With r²SCAN, we obtain for LaRu2GeC (space group Cmcm) an ε′(633 nm) of 2.0 and an Im(ε) at 633 nm of 18.
Calculations on Mn2Co2Pd2GaAl (space group P-4m2) with r²SCAN yield an ε′(633 nm) of 7.4 and an Im(ε) at 633 nm of 22.
With r²SCAN, we obtain for Mg4AuZn (space group I422) an ε′(633 nm) of -26 and an Im(ε) at 633 nm of 13.
With r²SCAN, we obtain for CuSi3P4 (space group Fmm2) an ε′(633 nm) of 11 and an Im(ε) at 633 nm of 2.8.
Calculations on Ni5InSb (space group P4/mmm) with r²SCAN yield an ε′(633 nm) of -12 and an Im(ε) at 633 nm of 17.
With r²SCAN, we obtain for ScTiB4 (space group P6/mmm) an ε′(633 nm) of 8.0 and an Im(ε) at 633 nm of 15.
Calculations on Y8P3Te3S (space group R-3m) with r²SCAN+rVV10 yield an ε′(633 nm) of 2.7 and an Im(ε) at 633 nm of 7.0.
With r²SCAN, we obtain for Hf3GeB (space group Cmcm) an ε′(633 nm) of 3.5 and an Im(ε) at 633 nm of 19.
With r²SCAN, we obtain for Ti4WAu3 (space group P4/mmm) an ε′(633 nm) of 1.5 and an Im(ε) at 633 nm of 23.
With r²SCAN, we obtain for Ti2V2Al3 (space group Cmmm) an ε′(633 nm) of 0.70 and an Im(ε) at 633 nm of 25.
With r²SCAN, we obtain for CaY2 (space group I4/mmm) an ε′(633 nm) of -6.5 and an Im(ε) at 633 nm of 15.
Calculations on LaScAu2Ga2 (space group P-3m1) with r²SCAN yield an ε′(633 nm) of 1.6 and an Im(ε) at 633 nm of 16.
With r²SCAN, we obtain for Hf5BN4 (space group I4/m) an ε′(633 nm) of -5.4 and an Im(ε) at 633 nm of 4.3.
Calculations on MgZrIr (space group Pnma) with r²SCAN yield an ε′(633 nm) of 5.0 and an Im(ε) at 633 nm of 20.
Calculations on Y6Ir2Ga (space group Immm) with r²SCAN yield an ε′(633 nm) of -0.94 and an Im(ε) at 633 nm of 20.
With r²SCAN, we obtain for Cr2RhB2 (space group Immm) an ε′(633 nm) of 17 and an Im(ε) at 633 nm of 24.
Calculations on BaMgAg2Ga (space group Imm2) with r²SCAN yield an ε′(633 nm) of -9.2 and an Im(ε) at 633 nm of 10.
Calculations on HfTiMnCo (space group F-43m) with r²SCAN yield an ε′(633 nm) of 10 and an Im(ε) at 633 nm of 24.
With r²SCAN, we obtain for HfRhZnAl (space group F-43m) an ε′(633 nm) of -0.41 and an Im(ε) at 633 nm of 15.
With r²SCAN, we obtain for CeTiGe (space group I4/mmm) an ε′(633 nm) of 4.7 and an Im(ε) at 633 nm of 19.
With r²SCAN, we obtain for Ca2SnN2 (space group Cmce) an ε′(633 nm) of 7.0 and an Im(ε) at 633 nm of 1.5.
Calculations on Pd2PtAg2 (space group R-3m) with r²SCAN yield an ε′(633 nm) of -14 and an Im(ε) at 633 nm of 16.
Calculations on Ni5ZnAl4 (space group P4/mmm) with r²SCAN yield an ε′(633 nm) of -2.1 and an Im(ε) at 633 nm of 7.8.
Calculations on Sr2Bi3 (space group Immm) with r²SCAN+rVV10 yield an ε′(633 nm) of 3.4 and an Im(ε) at 633 nm of 15.
Calculations on VMnIrZn (space group F-43m) with r²SCAN yield an ε′(633 nm) of 6.5 and an Im(ε) at 633 nm of 17.
With r²SCAN, we obtain for Hf2NiGe2 (space group C2/m) an ε′(633 nm) of 6.7 and an Im(ε) at 633 nm of 21.
With r²SCAN, we obtain for Zr4RhPt (space group Cmmm) an ε′(633 nm) of -7.4 and an Im(ε) at 633 nm of 29.
With r²SCAN, we obtain for Mn2RhN (space group R3m) an ε′(633 nm) of -4.9 and an Im(ε) at 633 nm of 19.
Calculations on Ba2In7Sn (space group P-4m2) with r²SCAN yield an ε′(633 nm) of -2.7 and an Im(ε) at 633 nm of 25.
With r²SCAN, we obtain for Pt2InGa (space group Pmmn) an ε′(633 nm) of -2.2 and an Im(ε) at 633 nm of 15.
Calculations on MgCu5Zn4 (space group P4/mmm) with r²SCAN yield an ε′(633 nm) of -12 and an Im(ε) at 633 nm of 2.0.
Calculations on SrPdCu4 (space group F-43m) with r²SCAN yield an ε′(633 nm) of -8.8 and an Im(ε) at 633 nm of 13.